Within r²SCAN, Y4Ni3Ag (Pmm2) is found to have an atomic volume of 21.1 Å³ per atom.
Within GGA-PBEsol, Sr2GaSiAs (P2_1/m, No. 11) is found to have an atomic volume of 28.2 Å³ per atom.
Within r²SCAN, Pb2CdSn2S5 (R-3m, No. 166) is found to have a lowest zone-center optical phonon frequency (negative if imaginary) of 22.10 cm-1.
The (111) surface of Cu2ZrIn (Fm-3m) (ending in Cu over Zr) was studied in r²SCAN, where its work function equals 4.93 eV.
Within r²SCAN, Sc5In4Al (P4/mmm, No. 123) is found to have a Bader partial charge averaged over Sc sites of 1.25 e, a Bader partial charge averaged over In sites of -1.23 e and a Bader partial charge averaged over Al sites of -1.37 e.
ZrPd2 (Fddd, No. 70) was studied in PET-OMat-S (machine-learned potential), where its lowest zone-center optical phonon frequency (negative if imaginary) equals 37.41 cm-1.
FeAl2Se4 (I-4, No. 82) was studied in r²SCAN, where its largest local spin moment inside an integration sphere equals 3.37 μ_B.
Within GGA-PBEsol, CaYAgSe3 (Cmcm, No. 63) is found to have a lowest zone-center optical phonon frequency (negative if imaginary) of 41.50 cm-1, an average high-frequency dielectric constant of 8.347 and a static refractive index n(0) averaged over directions of 2.889.
Within WC, Ag2Au2SeS (Pm) (remark: doubtful: it includes the strain energy of another functional's geometry) is found to have a formation energy referenced to the P21/m phases of AgAuS and AgAuSe of 4.093 meV atom⁻¹.
CaMgTl2BrCl5 (P1, No. 1) (under 4 GPa) was studied in GGA-PBEsol, where its atomic volume equals 24.1 Å³ per atom.
PrCuPb (P6_3/mmc, No. 194) was studied in r²SCAN, where its copper electric field gradient (V_zz) equals 4.67 ×10²¹ V/m², its asymmetry parameter of the electric field gradient at Cu equals 0.00, its Cu quadrupolar coupling magnitude equals 24.8 MHz and its Cu NQR frequency ν_NQR (highest line) equals 12.4 MHz.
PbCd2Se3 (Imm2, No. 44) was studied in MS1, where its atomic volume equals 32.5 Å³ per atom.
Within r²SCAN+rVV10 with HSE06 band edges, a monoclinic Nb2O5(100)/monoclinic AlNbO4(20-1) stack is found to have a valence-band offset (Nb2O5 minus AlNbO4) of -1.05 eV and a conduction-band offset (Nb2O5 minus AlNbO4) of -2.05 eV.
Ca2LaNi9 (R-3m, No. 166) was studied in r²SCAN, where its Ca atomic magnetic moment μ(Ca) equals -0.05 μ_B and its La atomic magnetic moment μ(La) equals -0.07 μ_B.
BaSrSeS (R3m, No. 160) was studied in r²SCAN+rVV10, where its conduction-band effective mass equals 0.42 m0.
Within r²SCAN, Rb2GeF6 (rubidium hexafluorogermanate) (I-42m, No. 121) is found to have a crystal density of 2.85 g/cm³, a signed distance to the hull of all other phases (positive above) of 420 meV atom⁻¹ and a crystal binding energy relative to isolated atoms of 3.77 eV per atom.